[SevenNet-l3i5 (machine-learned potential)] Sn3Si4Ge2C3 [Cm]: conventional cell volume (24 atoms) = 439.1 Å³, volume per atom = 18.29 Å³